Calculated properties

Li₂AgYBr₆ [C2] by r2SCAN+rVV10 -> formation enthalpy -1.62 eV atom⁻¹